DFT results

Task: estimate the r2SCAN+U+rVV10 result for spinel zinc cobaltite (temperature: 300).
Answer: lattice thermal conductivity along the c axis at room temperature (BTE, r2SCAN+U) 63.81 W/(m K)